Calculated properties

- Rh(111)/V-terminated SrVO3(001): r2SCAN+rVV10 (remark: this method failed its lab check) ideal work of separation 1.93 J/m², work of adhesion Wad (at most 2γ_metal) 1.93 J/m², wetting angle 106 degrees